First-principles data

Compound, Symmetry, Case, Method, Frequency of the lowest Γ-point optical mode (negative values denote imaginary frequencies) [cm^-1]
monoclinic ZnHgSSe, P2/m, -, PET-OMat-S (machine-learned potential), -142.7
tetragonal ordered InP0.6Sb0.4, I-4m2, -, BEEF-vdW, 29.04
hexagonal CoIrV, P6_3/mmc, -, SG4, 121.1
trigonal Al2B2P3As, P3m1, "+3% shear, axes [0001] and [11-20]", DFT (PBEsol), 56.55
cubic InBa3O, Pm-3m, -, SevenNet-l3i5 (machine-learned potential), 41.12
tetragonal Ga2CdS4, I-4, in the CoGa2S4 lattice, DFT (r2SCAN), 83.07
rhombohedral Cd2YSbO6, R3, -, DFT (r2SCAN), 89.41
rhombohedral Al3Ga2P2Sb3, R3m, P = 3 GPa, PET-OMAD-S (machine-learned potential), 32.99